DFT results

Q: What does r2SCAN give for ZrAuZn (space group P63/mmc)?
A: The reflectivity (450 nm) is 57 %, the reflectivity (550 nm) is 61 %, the reflectivity (633 nm) is 61 % and the reflectivity (650 nm) is 60 %.

Q: What does r2SCAN+rVV10 give for rhombohedral RbLi2Au2Sb2 (space group R-3m)?
A: The reflectivity (450 nm) is 30 %, the reflectivity (550 nm) is 39 %, the reflectivity (633 nm) is 45 % and the reflectivity (650 nm) is 46 %.

Task: estimate the r2SCAN result for tetragonal Ca2MgRh2 (space group P4/mbm).
Answer: reflectivity (450 nm) 52 %, reflectivity (550 nm) 52 %, reflectivity (633 nm) 52 % and reflectivity (650 nm) 51 %

Q: What does r2SCAN give for Mg3RhGa4 (space group C2/m)?
A: The reflectivity (450 nm) is 60 %, the reflectivity (550 nm) is 62 %, the reflectivity (633 nm) is 64 % and the reflectivity (650 nm) is 64 %.

Task: estimate the r2SCAN result for monoclinic PdSeS (space group C2/m).
Answer: reflectivity (450 nm) 40 %, reflectivity (550 nm) 44 %, reflectivity (633 nm) 45 % and reflectivity (650 nm) 46 %

Q: What does r2SCAN give for Nb2Mn (space group I4/mmm)?
A: The reflectivity (450 nm) is 65 %, the reflectivity (550 nm) is 66 %, the reflectivity (633 nm) is 64 % and the reflectivity (650 nm) is 64 %.

Task: estimate the r2SCAN result for monoclinic CaPt6B3 (space group Cm).
Answer: reflectivity (450 nm) 52 %, reflectivity (550 nm) 55 %, reflectivity (633 nm) 60 % and reflectivity (650 nm) 61 %

Q: What does r2SCAN give for Pd12AgBi3 (space group P4/mmm)?
A: The reflectivity (450 nm) is 65 %, the reflectivity (550 nm) is 68 %, the reflectivity (633 nm) is 66 % and the reflectivity (650 nm) is 65 %.

Q: What does r2SCAN give for Ba2GaSi3 (space group Fmmm)?
A: The reflectivity (450 nm) is 38 %, the reflectivity (550 nm) is 29 %, the reflectivity (633 nm) is 28 % and the reflectivity (650 nm) is 27 %.

Task: estimate the r2SCAN result for orthorhombic YAg3 (space group Pmmn).
Answer: reflectivity (450 nm) 48 %, reflectivity (550 nm) 60 %, reflectivity (633 nm) 61 % and reflectivity (650 nm) 61 %

Task: estimate the r2SCAN result for TiFe3Rh4 (space group P4/mmm).
Answer: reflectivity (450 nm) 62 %, reflectivity (550 nm) 63 %, reflectivity (633 nm) 60 % and reflectivity (650 nm) 59 %

Q: What does r2SCAN give for hexagonal BaCa2Ga2Al3 (space group P63/mmc)?
A: The reflectivity (450 nm) is 52 %, the reflectivity (550 nm) is 56 %, the reflectivity (633 nm) is 54 % and the reflectivity (650 nm) is 53 %.

Q: What does r2SCAN give for orthorhombic Ca6Au5P (space group Cmmm)?
A: The reflectivity (450 nm) is 51 %, the reflectivity (550 nm) is 53 %, the reflectivity (633 nm) is 62 % and the reflectivity (650 nm) is 63 %.

Task: estimate the r2SCAN result for orthorhombic NbMoNi6 (space group Pmm2).
Answer: reflectivity (450 nm) 65 %, reflectivity (550 nm) 61 %, reflectivity (633 nm) 62 % and reflectivity (650 nm) 61 %

Task: estimate the r2SCAN result for orthorhombic Y2PdAg3 (space group Pmm2).
Answer: reflectivity (450 nm) 42 %, reflectivity (550 nm) 59 %, reflectivity (633 nm) 69 % and reflectivity (650 nm) 70 %

Q: What does r2SCAN give for trigonal CrMnSb2 (space group P-3m1)?
A: The reflectivity (450 nm) is 45 %, the reflectivity (550 nm) is 45 %, the reflectivity (633 nm) is 45 % and the reflectivity (650 nm) is 46 %.

Q: What does r2SCAN give for Mg2RhPd (space group P4/mmm)?
A: The reflectivity (450 nm) is 54 %, the reflectivity (550 nm) is 63 %, the reflectivity (633 nm) is 66 % and the reflectivity (650 nm) is 66 %.

Q: What does r2SCAN give for tetragonal ScTi2GaC (space group P4/mmm)?
A: The reflectivity (450 nm) is 57 %, the reflectivity (550 nm) is 50 %, the reflectivity (633 nm) is 49 % and the reflectivity (650 nm) is 49 %.

Q: What does r2SCAN give for D023 MgAg3?
A: The reflectivity (450 nm) is 55 %, the reflectivity (550 nm) is 91 %, the reflectivity (633 nm) is 95 % and the reflectivity (650 nm) is 95 %.

Task: estimate the r2SCAN result for UB12 (space group Fm-3m).
Answer: reflectivity (450 nm) 44 %, reflectivity (550 nm) 42 %, reflectivity (633 nm) 39 % and reflectivity (650 nm) 40 %

Q: What does r2SCAN give for Mg2NbRh4In (space group P4/mmm)?
A: The reflectivity (450 nm) is 53 %, the reflectivity (550 nm) is 54 %, the reflectivity (633 nm) is 55 % and the reflectivity (650 nm) is 55 %.

Q: What does r2SCAN give for rhombohedral ThHfCo2H6 (space group R-3m)?
A: The reflectivity (450 nm) is 37 %, the reflectivity (550 nm) is 38 %, the reflectivity (633 nm) is 36 % and the reflectivity (650 nm) is 36 %.

Q: What does r2SCAN give for orthorhombic Ba2Zn2Si3 (space group Cmcm)?
A: The reflectivity (450 nm) is 54 %, the reflectivity (550 nm) is 56 %, the reflectivity (633 nm) is 48 % and the reflectivity (650 nm) is 48 %.

Task: estimate the r2SCAN+rVV10 result for tetragonal MgIn2Bi (space group P4/mmm).
Answer: reflectivity (450 nm) 77 %, reflectivity (550 nm) 70 %, reflectivity (633 nm) 72 % and reflectivity (650 nm) 73 %

Q: What does r2SCAN give for cubic PtZnBi (space group F-43m)?
A: The reflectivity (450 nm) is 55 %, the reflectivity (550 nm) is 51 %, the reflectivity (633 nm) is 50 % and the reflectivity (650 nm) is 50 %.

Task: estimate the r2SCAN result for orthorhombic Ti4Ru3Rh (space group Pmmm).
Answer: reflectivity (450 nm) 61 %, reflectivity (550 nm) 55 %, reflectivity (633 nm) 55 % and reflectivity (650 nm) 55 %

Task: estimate the r2SCAN result for tetragonal Y5CuZn4 (space group P4/mmm).
Answer: reflectivity (450 nm) 45 %, reflectivity (550 nm) 47 %, reflectivity (633 nm) 48 % and reflectivity (650 nm) 48 %

Q: What does r2SCAN give for hexagonal Hf3Zr3AuSb2 (space group P-62m)?
A: The reflectivity (450 nm) is 48 %, the reflectivity (550 nm) is 53 %, the reflectivity (633 nm) is 53 % and the reflectivity (650 nm) is 55 %.

Task: estimate the r2SCAN result for orthorhombic Fe7Co (space group Immm).
Answer: reflectivity (450 nm) 50 %, reflectivity (550 nm) 52 %, reflectivity (633 nm) 54 % and reflectivity (650 nm) 55 %

Task: estimate the r2SCAN result for B1 LuS.
Answer: reflectivity (450 nm) 46 %, reflectivity (550 nm) 78 %, reflectivity (633 nm) 87 % and reflectivity (650 nm) 88 %

Q: What does r2SCAN give for tetragonal Mg4InBi (space group P4/mmm)?
A: The reflectivity (450 nm) is 60 %, the reflectivity (550 nm) is 58 %, the reflectivity (633 nm) is 53 % and the reflectivity (650 nm) is 52 %.

Task: estimate the r2SCAN result for monoclinic Sc6SbP2S3 (space group C2/m).
Answer: reflectivity (450 nm) 32 %, reflectivity (550 nm) 31 %, reflectivity (633 nm) 29 % and reflectivity (650 nm) 28 %